HSE06 hybrid DFT gives GaAlP2(100) surface in C2/m (film 6.4 angstroms in thickness) (remark: doubtful: the cell may not be fully relaxed) a film thickness (nucleus to nucleus) of 8.659 Å.